Calculated properties

ZrHfSiGe in #6
functional: PET-OMAD-S (machine-learned potential)
unit cell volume: 140.4 Å³
number of formula units Z: 2

TiCrO$_{4}$ in #82
functional: r²SCAN+U
volume of the unit cell (48 atoms): 479.5 Å³
volume per atom: 9.990 Å³

half-Heusler SnAuY in #216
functional: PET-OMAD-S (machine-learned potential)
unit cell volume (Z = 4): 292.4 Å³

rock-salt KCl in Fm-3m
functional: optB88-vdW
unit cell volume (8 atoms): 243.8 Å³

NiCr2O4 in Fd-3m
functional: vdW-DF-cx
unit cell volume (56 atoms): 556.1 Å³
volume per atom: 9.930 Å³

TbKGeS$_{4}$ in #4
functional: r²SCAN
unit-cell volume: 359.2 Å³
number of atoms in the cell: 14
volume per atom: 25.66 Å³

antifluorite Rb$_{2}$S in #225
functional: GGA-PBE
volume of the conventional unit cell: 481.0 Å³
number of formula units Z: 4

RhKSe$_{2}$ in #166
functional: TM
unit cell volume (hexagonal axes, Z = 3): 270.0 Å³
volume per atom: 22.50 Å³

AlGaNi$_{8}$ in #166
functional: r²SCAN
volume of the conventional unit cell (hexagonal axes, 60 atoms): 655.8 Å³

Co$_{4}$ZrSc in #216
functional: GGA-PBEsol
volume of the conventional unit cell: 309.7 Å³
number of atoms in the cell: 24

Ga$_{3}$Rh$_{2}$Ir in #123
functional: rSCAN
unit cell volume (Z = 1): 82.08 Å³

Nb$_{2}$ZrTiSi$_{2}$ in #107
functional: N12
unit cell volume: 202.7 Å³
number of atoms in the cell: 12

Cu2MnSiSe4 in I-42m
functional: r²SCAN
unit cell volume (Z = 2): 346.8 Å³

Cd5Se4Te in I-4m2
functional: PET-MAD-S 1.6 (machine-learned potential)
unit cell volume: 601.3 Å³
number of formula units Z: 2

SnTlRbF$_{6}$ in #156
functional: SevenNet-0 (machine-learned potential)
cell volume V (Z = 1): 164.6 Å³

P4Se3O4 in Amm2
functional: r²SCAN
conventional cell volume (22 atoms): 446.7 Å³

In$_{5}$Pd$_{6}$ in #156
functional: r²SCAN
volume of the conventional unit cell (11 atoms): 199.6 Å³

ScNi4Cu in F-43m
functional: DFT-LDA
unit cell volume (24 atoms): 280.8 Å³

Ta3MoW4B4 in Amm2
functional: PET-OMat-S (machine-learned potential)
volume of the conventional unit cell: 310.5 Å³
number of atoms in the cell: 24
volume per atom: 12.94 Å³

Ca2LaNi4Ga2 in C2/m
functional: r²SCAN
conventional cell volume (18 atoms): 336.2 Å³

Ga$_{7}$N$_{2}$P$_{5}$ in #160
functional: GFN1-xTB (tight binding)
volume of the conventional unit cell (hexagonal axes, Z = 3): 837.6 Å³

CoMgGe$_{2}$O$_{6}$ in #15
functional: r²SCAN+U
volume of the unit cell: 439.2 Å³
number of atoms in the cell: 40

D03-ordered AlFe$_{3}$
functional: WC
unit cell volume (Z = 4): 183.9 Å³

Nb$_{5}$Si$_{4}$ in #92
functional: r²SCAN
unit cell volume (36 atoms): 568.8 Å³
volume per atom: 15.80 Å³